DFT results

r2SCAN gives the (010) surface of Ga4NbO8 (C2/m) (ending in GaO1.5 (out of Ga4NbO8) over Ga3NbO6.5 (out of Ga4NbO8) and Ga4NbO8, from the bulk band edges) a conduction band minimum below the vacuum level of 4.16 eV. r2SCAN predicts that hexagonal NbPdSn (P6₃/mmc) has a per-atom electron population of the occupied Nb(4d) states of 4.3, a centre of gravity of the occupied Nb 4d states with respect to the Fermi energy of -2.30 eV, a per-atom electron population of the occupied Pd(4d) states of 9.3, a centre of gravity of the occupied Pd 4d states with respect to the Fermi energy of -3.93 eV, a per-atom electron population of the occupied Sn(5s) states of 1.3 and a centre of gravity of the occupied Sn 5s states with respect to the Fermi energy of -8.57 eV. r2SCAN+rVV10 predicts that the (100) surface of C14H14MnN10 (P21/c) (ending in N over N, N (out of HN) and Mn and, on the other side, ending in H (out of HN) over C, N, H, C, C, H, H, C, C, H, C, C, H, H, N, N, H, H, C, C, H, C, C, H, H, C, C, H, N, C, N, N, HN and Mn) has an avg. surface energy γs of 0.29 J m-2, a filled surface-state level above Ev of 0.39 eV and a mean surface stress (fxx + fyy)/2 (tension positive) of 0.3 N/m. r2SCAN+U gives the (101̄1) face of rhombohedral double perovskite La₂NiMnO₆ (outermost layer half a plane of Ni, subsurface O) an outward displacement of the outermost Ni atoms relative to the slab centre of -0.41 Å. r2SCAN gives CuAu-I-type MnPd a mean linear expansion coefficient α at 1000 K of 13.4 ppm/°C. HSE06 + SOC predicts that hole carriers in rhombohedral AlGeTe (R3̄m) has a Seebeck coefficient S at T = 300 K and doping concentration 1e+18 cm⁻³ of 380 uV/K, a Seebeck coefficient S at T = 300 K and doping concentration 1e+19 cm⁻³ of 195 uV/K and a Seebeck coefficient S at T = 300 K and doping concentration 1e+20 cm⁻³ of 64 uV/K. HSE06 gives tetragonal Na₂CaNbF₈ (I4̄m2) a theoretical band gap of 2.11 eV. r2SCAN predicts that trigonal K₃HoOs₂O₉ (P3̄m1) has an Os-site m_spin magnitude (incl. SOC, excl. 4f moments) of 0.30 μB.